formula  space group  system  theory  δ(Gd) relative to the SmPd₃ source [mm/s]  Gd quadrupole coupling constant [mm/s]  principal component of the electric field gradient at the gadolinium site [×10²¹ V/m²]  Gd-site field-gradient asymmetry parameter
tetragonal GdCo₂Ge₂  I4/mmm  155Gd Mössbauer spectrum  r2SCAN  0.55  -1.99  -4.53  0.00